| crystal | space group | theory | result |
|---|---|---|---|
| wurtz-stannite Li2CdGeO4 | - | r2SCAN meta-GGA | spontaneous polarization P_s 84.1 μC cm⁻²; barrier height for polarisation switching, upper bound 123 meV per atom; potential-well depth of the polar phase (upper limit) 123 meV per atom; upper limit on the intrinsic ferroelectric switching field E_sw 41.8 MV/cm; nonpolar reference energy per atom above the polar state 123 meV per atom |
| Ca2MnWN4 | Pmn21, No. 31 | r2SCAN meta-GGA | spontaneous polarization P_s 93.5 μC cm⁻²; barrier height for polarisation switching, upper bound 148 meV per atom; potential-well depth of the polar phase (upper limit) 148 meV per atom; upper limit on the intrinsic ferroelectric switching field E_sw 34.0 MV/cm; nonpolar reference energy per atom above the polar state 148 meV per atom |
| LiScTi2O6 | R3, No. 146 | r2SCAN, at 0 K, by one route | spontaneous polarization P_s 96.7 μC cm⁻² |
| LiBeSb | P63mc, No. 186 | r2SCAN meta-GGA | spontaneous polarization P_s 55.9 μC cm⁻²; barrier height for polarisation switching, upper bound 63.1 meV per atom; potential-well depth of the polar phase (upper limit) 61.2 meV per atom; upper limit on the intrinsic ferroelectric switching field E_sw 25.0 MV/cm; nonpolar reference energy per atom above the polar state 61.2 meV per atom |